Simulation summary

r²SCAN predicts that tetragonal Rh₃AuAl₄ intermetallic in P4/mmm has an elastic constant C11 of 310 GPa, an elastic constant C12 of 135 GPa, an elastic constant C13 of 147 GPa, an elastic constant C33 of 243 GPa, an elastic constant C44 of 89.9 GPa and an elastic constant C66 of 97.8 GPa.
MACE-MPA-0 (machine-learned potential) gives cubic VFeSb (P = 2.5 GPa) (remark: without LO-TO splitting) a highest phonon wavenumber at q = 0 (without LO–TO splitting) of 224 1/cm.